{"compound": "V3Fe3C", "space_group": "Fd-3m", "method": "DFT (r2SCAN)", "enthalpy of formation [eV per atom]": -0.2}